First-principles data

r²SCAN+rVV10 run on orthorhombic Ir₂Se₂BrCl (Pmc2₁, no. 26) finished: unit-cell volume = 265.4 Å³, number of formula units Z = 2, volume per atom = 22.12 Å³